Calculated properties

At the r²SCAN level, CaPd2Au4 (No. 139) shows a volume of the conventional unit cell (14 atoms) of 259.4 Å³.

At the PBEsol level, CsKWO2F4 (No. 8) shows a volume of the conventional unit cell of 325.5 Å³ and a number of formula units Z of 2.

At the revTPSS level, Ga2PSb (R3m) shows a volume of the conventional unit cell (hexagonal axes, 12 atoms) of 292.8 Å³ and a volume per atom of 24.40 Å³.

According to r²SCAN, GdFe4Si4 (P4/nmm) has a volume of the conventional unit cell (18 atoms) of 233.8 Å³.